BaMg12 (I4/mmm) by r²SCAN => width of hyperbolic range 0.00 eV, mean interband ε2 from 800 to 2500 nm 63
YPd3Si (P4mm) by r²SCAN => width of hyperbolic range 0.00 eV, mean interband ε2 from 800 to 2500 nm 36
Y5GeS4 (I4/m) by r²SCAN => width of hyperbolic range 0.00 eV, mean interband ε2 from 800 to 2500 nm 6.0
La3Bi2S (P-3m1) by r2SCAN+rVV10 => width of hyperbolic range 0.10 eV, mean interband ε2 from 800 to 2500 nm 9.9
Ba3In4Sn4 (Immm) by r²SCAN => width of hyperbolic range 0.00 eV, mean interband ε2 from 800 to 2500 nm 34
Mg2Pd2Al (C2/c) by r²SCAN => width of hyperbolic range 0.00 eV, mean interband ε2 from 800 to 2500 nm 49
PtTe5 (Cmmm) by r2SCAN+rVV10 => width of hyperbolic range 0.77 eV, mean interband ε2 from 800 to 2500 nm 25
MgCu5 (C2/m) by r²SCAN => width of hyperbolic range 0.00 eV, mean interband ε2 from 800 to 2500 nm 14
Sc6Rh5 (Immm) by r²SCAN => width of hyperbolic range 0.00 eV, mean interband ε2 from 800 to 2500 nm 45
LuCd3 (Cmcm) by r²SCAN => width of hyperbolic range 0.00 eV, mean interband ε2 from 800 to 2500 nm 38
Mg4PdZn3 (P4/mmm) by r²SCAN => width of hyperbolic range 0.00 eV, mean interband ε2 from 800 to 2500 nm 67
La3Ni4Cu2 (C2/m) by r²SCAN => width of hyperbolic range 0.00 eV, mean interband ε2 from 800 to 2500 nm 32
Sr2Pd4Sb3As (P-4m2) by r²SCAN => width of hyperbolic range 0.00 eV, mean interband ε2 from 800 to 2500 nm 39
Li2Pd2Cd2InSn (P-4m2) by r²SCAN => width of hyperbolic range 0.00 eV, mean interband ε2 from 800 to 2500 nm 22
La3In4Al2 (C2/m) by r²SCAN => width of hyperbolic range 0.00 eV, mean interband ε2 from 800 to 2500 nm 33
AuP2 (Cmmm) by r²SCAN => width of hyperbolic range 0.00 eV, mean interband ε2 from 800 to 2500 nm 9.5